{"formula": "Al5 Pd1 Rh4", "sg": "P4/mmm", "xc": "SevenNet-0 (machine-learned potential)", "conventional cell volume (10 atoms) [Å³]": 137.4}
{"formula": "As1 Cu1 Ge1 Ti1", "sg": "P4/nmm", "xc": "r²SCAN", "conventional cell volume [Å³]": 121.1, "number of formula units Z": 2, "volume per atom [Å³]": 15.14}
{"formula": "Ag1 Cu5 Sn2", "sg": "Pmm2", "xc": "PET-OMAD-S (machine-learned potential)", "conventional cell volume (8 atoms) [Å³]": 116.7, "volume per atom [Å³]": 14.58}
{"formula": "FeMoAs2", "sg": "Pmn21", "xc": "GGA-PBE", "conventional cell volume [Å³]": 123.4, "number of formula units Z": 2}
{"formula": "Br4 Cu3 Li1", "sg": "I-42m", "xc": "r²SCAN", "conventional cell volume [Å³]": 370.2, "number of atoms in the cell": 16}
{"formula": "Hf2 Se2 Si1", "sg": "R-3m", "xc": "r2SCAN+rVV10", "conventional cell volume (hexagonal axes) [Å³]": 336.1, "number of formula units Z": 3}
{"formula": "Fe4 Mn1", "sg": "I4/mmm", "xc": "GGA-PBEsol", "conventional cell volume [Å³]": 107.7, "number of atoms in the cell": 10}
{"formula": "Al10 Be1 O16", "sg": "R3m", "xc": "r²SCAN", "conventional cell volume (hexagonal axes, 81 atoms) [Å³]": 715.2}
{"formula": "Ag4 Bi1", "sg": "Ccce", "xc": "GGA-PBE", "conventional cell volume (20 atoms) [Å³]": 440.5}
{"formula": "Be1 P1 Sb1 Sn1", "sg": "Cc", "xc": "HSE", "conventional cell volume (16 atoms) [Å³]": 374.5}
{"formula": "zinc-blende AlP", "sg": "F-43m", "xc": "GGA-PBEsol", "conventional cell volume (8 atoms) [Å³]": 164.3}
{"formula": "FeRuAl2", "sg": "P4/mmm", "xc": "HSE", "remark": "doubtful", "conventional cell volume [Å³]": 52.60, "number of atoms in the cell": 4}
{"formula": "CaHgNi4", "sg": "F-43m", "xc": "GGA-PBEsol", "conventional cell volume [Å³]": 332.4, "number of formula units Z": 4}
{"formula": "Ca4 Rh7 Sb6", "sg": "Im-3m", "xc": "r²SCAN", "conventional cell volume (34 atoms) [Å³]": 668.8}
{"formula": "LiNbO3-type magnesium metatitanate", "xc": "GGA-PBEsol", "conventional cell volume (hexagonal axes, 30 atoms) [Å³]": 304.8}
{"formula": "Cd1 Se1 Te2 Zn2", "sg": "P3m1", "xc": "WC", "conventional cell volume [Å³]": 166.9, "number of atoms in the cell": 6}